An interstitial hydrogen atom (H<sub>i</sub>) in argyrodite (Ag<sub>8</sub>GeS<sub>6</sub>) was studied in r2SCAN, against HSE06's band edges, where its ΔE<sub>form</sub>(H_i, q = +1) at the VBM equals 0.07 eV.
Interstitial H in Cu2HgGeTe2S2 (Fmm2) was studied in r2SCAN, against HSE06's band edges, where its ΔE<sub>form</sub>(H_i, q = +1) at the VBM equals 0.77 eV.